Simulation summary

* ordered In0.2Ga0.8 (space group No. 139): r²SCAN real part of the dielectric function at 633 nm -34, ε_2 at 633 nm 48